Calculated properties

Task: estimate the r²SCAN+rVV10 with HSE06 band edges result for In on Sn's site in K3PaSn2S6 (C2/m) (in the growth that favours it most).
Answer: formation energy E_f of the defect with charge +1 for a Fermi level at the top of the valence band -0.22 eV, formation energy E_f of the defect with charge 0 for a Fermi level at the top of the valence band 0.77 eV and formation energy E_f of the defect with charge -1 for a Fermi level at the top of the valence band 1.79 eV